Computed values

VSSe in P3m1, lattice fixed to that of HfSSe / r2SCAN+D3(BJ) / DOS within ~0.4 eV of EF: 0.494 states/eV per atom / spin polarization near the Fermi level: 53.93 % / maximum local spin moment: 1.436 μB